First-principles data

r²SCAN run on CrAu4 in I4/m, tetragonal finished: net moment = 0.00 μB/formula unit
r²SCAN run on oxygen-deficient perovskite Ca2Mn2O5 in Pbam, orthorhombic (remark: other calculations of this phase find no net moment) finished: magnetic moment = 8.00 μB/formula unit
r²SCAN run on AgCuCdSiTe4 in I-4, tetragonal finished: total magnetic moment = 0.00 μB per formula unit
r²SCAN run on Cu2Cd2O5 in P42/m (remark: the magnetic order is undecided) finished: total magnetic moment = 0.52 μB per formula unit